{"formula": "CuNa3As3", "sg": "C2/m, monoclinic", "xc": "r²SCAN", "bulk resistivity times mean free path along the axis where the product is largest [×10⁻¹⁶ Ω m²]": 63.1}
{"formula": "SnMnLi2Se4", "sg": "I-4, tetragonal", "case": "-1.5% biaxial strain in the (001) plane", "xc": "HSE", "net magnetization [μB per atom]": 0.00}